hexagonal AlNi2 (#181) by DFT-r2SCAN → unit cell volume (Z = 3) 102.5 Å³
cubic KLaO6Sn2 (#225) by MACE-MPA-0 (machine-learned potential) → unit cell volume (Z = 4) 548.2 Å³, volume per atom 13.71 Å³
tetragonal Ba2Bi (#139) by PBE+D3(BJ) → unit cell volume (Z = 4) 531.2 Å³
CdHgTe2 (P3m1) by DFT (LDA) → unit cell volume 135.1 Å³, number of atoms in the cell 4
Cd3Zn3SSe5 (P3m1) by Stillinger-Weber (force field) → unit cell volume 296.0 Å³, number of formula units Z 1, volume per atom 24.66 Å³
tetragonal AlGaSb2 (#115) by DFT-PBE → unit cell volume 120.3 Å³, number of formula units Z 1
monoclinic CoNa4O8Pd3 (#12) by r2SCAN+U → unit cell volume (32 atoms) 366.4 Å³
tetragonal As2CaCuMn (#119) by DFT-r2SCAN → unit cell volume 192.1 Å³, number of atoms in the cell 10
Ta2NiB3 (Fmmm) by DFT-r2SCAN → unit cell volume (48 atoms) 490.1 Å³, volume per atom 10.21 Å³
tetragonal Hg2Mg3O5 (#139) by DFT-PBEsol → unit cell volume 236.0 Å³, number of formula units Z 2
cubic AgTe2 (#205) by r2SCAN+rVV10 → unit cell volume 337.1 Å³, number of atoms in the cell 12
trigonal Cu2P2Zr (#164) by DFT-r2SCAN → unit cell volume (5 atoms) 77.15 Å³
orthorhombic BiNb3Ta2 (#38) by DFT-PBEsol → unit cell volume 222.7 Å³, number of formula units Z 2
GaSbTa2O8 (P2) by DFT-r2SCAN → unit cell volume 143.3 Å³, number of atoms in the cell 12
LiNbO3-type magnesium metasilicate by DFT (LDA) → unit cell volume (hexagonal axes, Z = 6) 245.9 Å³
Co3AgCu2 (P3m1) by DFT-r2SCAN → unit cell volume (6 atoms) 73.50 Å³, volume per atom 12.25 Å³
B3 aluminum antimonide by SevenNet-l3i5 (machine-learned potential) → unit cell volume (8 atoms) 242.6 Å³, volume per atom 30.33 Å³
tetragonal Ag2Cl4Zn (#121) by DFT-r2SCAN → unit cell volume 386.0 Å³, number of formula units Z 2, volume per atom 27.57 Å³
orthorhombic magnesium orthogermanate (#62) by DFT-PBEsol → unit cell volume 305.6 Å³, number of formula units Z 4
orthorhombic La3NbO7 (#62) by r2SCAN+D3(BJ)-ATM → unit cell volume 660.4 Å³, number of atoms in the cell 44
orthorhombic PdSn4 (#68) by DFT-r2SCAN → unit cell volume (Z = 4) 483.1 Å³
rhombohedral Li3Mn3S8V (#166) by DFT-r2SCAN → unit cell volume (hexagonal axes, Z = 3) 766.8 Å³
hexagonal MgMn2Te3 (#193) by r2SCAN+rVV10 → unit cell volume (12 atoms) 297.6 Å³
orthorhombic lanthanum gadolinium oxide (#62) by DFT-r2SCAN → unit cell volume 315.6 Å³, number of formula units Z 4, volume per atom 15.78 Å³
MgCd4O5 (I4/mmm) by DFT-PBEsol → unit cell volume 246.9 Å³, number of formula units Z 2
monoclinic AsGa4N2P (#6) by DFT-r2SCAN → unit cell volume (Z = 1) 129.1 Å³
BP (P63/mmc) by r2SCAN+rVV10 → unit cell volume 64.57 Å³, number of atoms in the cell 4
orthorhombic ordered SrNiSi0.5Ge2.5 (#38) by MACE-MPA-0 (machine-learned potential) → unit cell volume 385.4 Å³, number of atoms in the cell 20
orthorhombic AgLa2PdZn4 (#38) by DFT-r2SCAN → unit cell volume (16 atoms) 323.7 Å³, volume per atom 20.23 Å³
rhombohedral Cd2Pb2S5Sn (#160) by PW91 → unit cell volume (hexagonal axes, 30 atoms) 720.0 Å³, volume per atom 24.00 Å³
monoclinic BeMgTe4Zn2 (#6) by vdW-DF2 → unit cell volume 247.5 Å³, number of atoms in the cell 8
tetragonal NiRhZn2 (#123) by vdW-DF3-opt2 → unit cell volume (4 atoms) 50.36 Å³, volume per atom 12.59 Å³